{"compound": "LuAcSe3", "space_group": "No. 63", "method": "MACE-MPA-0 (machine-learned potential)", "remark": "without LO-TO splitting", "highest Γ-point phonon frequency [1/cm]": 200}
{"compound": "Al2ZnPtY", "space_group": "No. 107", "method": "PET-MAD-S 1.6 (machine-learned potential)", "elastic stiffness c44 [GPa]": 42.35, "VRH Poisson's ratio": 0.365, "aggregate compressional wave velocity V_P [km s⁻¹]": 4.305, "shear sound speed (polycrystalline) [km s⁻¹]": 1.984, "Θ_D (elastic) [K]": 252.2}
{"compound": "GaKSb4", "space_group": "No. 62", "method": "r²SCAN+rVV10", "ΔE(VB1–VB2) [eV]": 0.02}
{"compound": "DyAuIn", "space_group": "P-62m", "method": "DFT-r2SCAN", "Tc for a Coulomb pseudopotential of 0.10 with 4f moments neglected [K]": 0.00, "Tc for a Coulomb pseudopotential of 0.16 with 4f moments neglected [K]": 0.00}
{"compound": "In7Ni5Sc", "space_group": "No. 44", "method": "DFT-r2SCAN", "plasma frequency [eV]": 2.79, "root-mean-square Fermi velocity [×10⁵ m/s]": 3.00, "interconnect figure of merit ρλ [×10⁻¹⁶ Ω m²]": 21.4, "lowest plasma frequency ω_p [eV]": 2.45, "maximum plasma frequency [eV]": 3.33, "ρ × λ (best axis) [×10⁻¹⁶ Ω m²]": 16.9}
{"compound": "PaCe2K3S6", "space_group": "No. 12", "method": "r²SCAN+rVV10", "Ce spin moment magnitude (with SOC) [μ_B]": 1.10, "Pa spin moment magnitude (with SOC) [μ_B]": 0.99, "total spin magnetization with SOC [μB per formula unit]": 3.87}
{"compound": "In(101)/rhombohedral CuAlO2(01-12) stack", "method": "r²SCAN+rVV10", "minimum atom–atom distance between film and substrate [angstrom]": 2.57, "potential step due to the interface dipole [eV]": 0.366}
{"compound": "NaCuUTe3", "space_group": "Cmcm", "method": "r²SCAN+rVV10", "m_h* along c [m_e]": 0.82, "hole effective mass along the a axis [m_e]": 27}
{"compound": "ZrOTe", "space_group": "No. 129", "system": "fluorine substitutional on tellurium, optimal growth conditions for forming the defect", "method": "r²SCAN+rVV10 with HSE06 band edges", "remark": "further charges may be stable", "formation energy in the +1 charge state with the Fermi level at the valence band maximum [eV]": 0.04, "formation energy in the 0 charge state with the Fermi level at the valence band maximum [eV]": 1.29}
{"compound": "RhTiSi", "space_group": "No. 11", "method": "DFT-r2SCAN", "density of states at the Fermi level [per eV per atom]": 0.59}
{"compound": "Y3MgRhIr2Zn2", "space_group": "Amm2", "method": "DFT-r2SCAN", "n(Zn 3d) per atom summed over filled states": 10, "Zn 3d-band center vs. E_F (occupied states) [eV]": -7.25}
{"compound": "SnTiCuS4", "space_group": "No. 74", "system": "119Sn Mössbauer parameters", "method": "DFT-r2SCAN", "isomer shift (IS) at the Sn site relative to CaSnO3 or SnO2 [mm/s]": 1.96, "nuclear quadrupole splitting of Sn [mm/s]": 0.09, "tin electric field gradient (V_zz) [×10²¹ V/m²]": -1.11, "η of the EFG at Sn": 0.44}
{"compound": "Au5Pd6Cr", "space_group": "No. 10", "method": "DFT-r2SCAN", "largest magnetic moment from the spin density integrated over an atomic sphere [μ_B]": 3.49}
{"compound": "K4AgF5", "space_group": "I4/m", "method": "DFT-r2SCAN", "energy above the hull (EAH) [meV/atom]": 19, "cohesive energy [eV atom⁻¹]": 3.63, "crystal density [g cm⁻³]": 3.34}
{"compound": "C8H2F4O4", "space_group": "No. 12", "system": "pressure: 4.5 GPa", "method": "DFT (LDA)", "calculated smallest valence-to-conduction band gap at the same k-point [eV]": 4.024}
{"compound": "Mn5TaTi4", "space_group": "No. 123", "method": "DFT-r2SCAN", "N(E_F) with SOC [per eV per atom]": 0.72, "cohesive energy per atom with spin-orbit coupling (SOC) [eV atom⁻¹]": 4.35}
{"compound": "Pm-3m RuAl(111) on R-3m Bi2Te2Se(0001)", "method": "r²SCAN+rVV10", "minimum atom–atom distance between film and substrate [angstrom]": 2.64, "potential step due to the interface dipole [eV]": 0.360}
{"compound": "Mg7Ba6F26", "space_group": "No. 71", "method": "DFT-r2SCAN", "vib. free energy (50 K) [meV/atom]": 48, "vib. free energy (100 K) [meV/atom]": 46, "vib. free energy (200 K) [meV/atom]": 32, "vib. free energy (298 K) [meV/atom]": 10, "vib. free energy (600 K) [meV/atom]": -97, "vib. free energy (1000 K) [meV/atom]": -298}
{"compound": "beta-selenious anhydride", "method": "r²SCAN+rVV10", "elastic constant C11 [GPa]": 148, "elastic constant C12 [GPa]": 13.7, "elastic constant C13 [GPa]": 7.9, "elastic constant C22 [GPa]": 53.6, "elastic constant C23 [GPa]": 22.5, "elastic constant C33 [GPa]": 30.5}
{"compound": "hexagonal MoS2(0001)/ZnO(0001)B stack, coincidence cell 2", "method": "r²SCAN+rVV10", "work of separation W_sep [J/m^2]": 0.679, "minimum atom–atom distance between film and substrate [angstrom]": 2.27}
{"compound": "(110)-oriented L21 SnCrRu2 surface", "system": "top layer SnCrRu2, then SnCrRu2", "method": "DFT-r2SCAN", "surface relaxation Δz of the outer Ru atoms (relative to the slab center, outward positive) [angstrom]": -0.13, "surface relaxation Δz of the outer Cr atoms (relative to the slab center, outward positive) [angstrom]": -0.10, "surface relaxation Δz of the outer Sn atoms (relative to the slab center, outward positive) [angstrom]": 0.25}
{"compound": "CuNiScY", "space_group": "No. 38", "method": "DFT-r2SCAN", "n(Y 4d) per atom summed over filled states": 2.3, "Y 4d-band center vs. E_F (occupied states) [eV]": -2.08, "n(Sc 3d) per atom summed over filled states": 1.8, "Sc 3d-band center vs. E_F (occupied states) [eV]": -1.71, "n(Ni 3d) per atom summed over filled states": 8.9, "Ni 3d-band center vs. E_F (occupied states) [eV]": -1.84}
{"compound": "Al3P2As", "space_group": "P3m1", "method": "PET-OMat-S (machine-learned potential)", "G_Hill [GPa]": 44.13, "isotropic Young's modulus in the Voigt–Reuss–Hill (VRH) scheme [GPa]": 111.1, "elastic stiffness c11 [GPa]": 143.6, "elastic stiffness c12 [GPa]": 47.72, "elastic stiffness c13 [GPa]": 38.39, "elastic stiffness c33 [GPa]": 153.5}
{"compound": "Sn2P2Se6 (tin hexaselenohypodiphosphate)", "space_group": "No. 14", "method": "r²SCAN and r²SCAN+rVV10", "static dielectric constant ε_0": 41.3}